DFT results

SnCdPbSe3 in P3m1, no. 156 was studied in HSE06, where its unit cell volume (Z = 1) equals 159.0 Å³.